| Compound | Symmetry | Case | Method | Remark | Formation energy with Fermi level in mid gap [eV] |
|---|---|---|---|---|---|
| Zn<sub>2</sub>CaSb<sub>2</sub> | P-3m1 | zinc-on-antimony antisite (Zn<sub>Sb</sub>), in the growth environment that most promotes this defect | r²SCAN+rVV10 with HSE06 band edges | - | 1.61 |
| wurtz-kesterite ZnAg<sub>2</sub>SiS<sub>4</sub> | - | vacant zinc site (Va<sub>Zn</sub>), in the growth environment that most promotes this defect | r²SCAN with HSE06 band edges | further charges may be stable | 0.30 |
| AlPd<sub>2</sub>Ti<sub>2</sub>Sb | I-42d | antimony-site selenium (Se<sub>Sb</sub>), in the growth environment that most promotes this defect | r²SCAN with HSE06 band edges | further charges may be stable | 1.56 |
| β-K2CO3 | C2/c | Sr on K's site, site 4a at 0 0 0, in the growth that favours it most | r²SCAN with HSE06 band edges | further charges may be stable | -0.06 |
| AlIn3O6 | R-3, rhombohedral | Sm at the In position, in the growth that favours it most | r²SCAN with HSE06 band edges | - | 0.92 |
| 24R-SiC | R3m | silicon-site aluminum (Al<sub>Si</sub>), 3a (0, 0, 0.71), allowed μ<sub>i</sub> giving the lowest defect ΔH<sub>f</sub> | r²SCAN with HSE06 band edges | further charges may be stable | 0.90 |
| Ti2Pt2SnSi | Pm | Sn vacancy, site 1b at 0.37 0.5 0.62, in the growth that favours it most | r²SCAN with HSE06 band edges | further charges may be stable | 3.33 |
| HfSe<sub>3</sub> | P2<sub>1</sub>/m | selenium-site oxygen (O<sub>Se</sub>), 2e site at (0.74, 0.25, 0.45), most favorable growth conditions for the defect | r²SCAN+rVV10 with HSE06 band edges | - | 1.65 |
| TbKS<sub>2</sub> | R-3m | potassium self-interstitial (K<sub>i</sub>), in the growth environment that most promotes this defect | r²SCAN+rVV10 with HSE06 band edges | - | 0.93 |
| stibnite Sb2S3 | Pnma | S vacancy, site 4c at 0.2 0.25 0.31, in the growth that favours it most | r²SCAN+rVV10 with HSE06 band edges | further charges may be stable | 0.73 |
| IrRhTi<sub>2</sub>As<sub>2</sub> | Pm | arsenic-site germanium (Ge<sub>As</sub>), 1b site (0.62, 0.5, 0.38), under growth conditions most favorable to the defect | r²SCAN with HSE06 band edges | - | -0.51 |
| Sn<sub>2</sub>RuNiNb<sub>2</sub> | I-42d | hydrogen interstitial (H<sub>i</sub>), in the growth environment that most promotes this defect | r²SCAN with HSE06 band edges | - | 0.77 |